crystal & symmetry & functional & remark & result \\
\hline
Mn$_5$SiB$_2$ & I4/mcm & r²SCAN & - & magnetic moment 9.7 μB per formula unit \\
MoTc & Pm-3m & r²SCAN & - & net magnetic moment 0.00 μB per formula unit \\
double perovskite La$_2$CoRuO$_6$ & - & PBE+U & other calculations of this phase find no net moment & total spin moment per formula unit 1.0 μB \\
ZnGa$_2$SnN$_4$ & I-4 & r²SCAN & - & net moment per formula unit 0.00 μB \\
gadolinium ferrite & Pnma & r²SCAN & - & magnetic moment 0.00 μB per formula unit \\
MgOs2O6 & P312 & r²SCAN & - & magnetic moment 0.01 μB per formula unit \\
Ti$_4$Fe$_3$Co & Im-3m & GGA-PBEsol & - & total magnetic moment 0.72 μB/formula unit \\
Sc$_2$(BO$_3$)F$_3$ & P321 & HSE & - & total spin moment per formula unit 0.00 μB \\
SrPd$_2$O$_4$ & I4$_1$/a & r²SCAN & - & magnetic moment 2.00 μB per formula unit \\
Ti2Co3Al & P4/mmm & LDA & another spin order may be lower & magnetic moment per formula unit 1.00 μB \\
Mg$_2$TiS$_4$ & Cmmm & rev-vdW-DF2 & - & net moment 0.00 μB/formula unit \\
TlAgS & Pnma & HSE & - & magnetic moment 0.00 μB per formula unit \\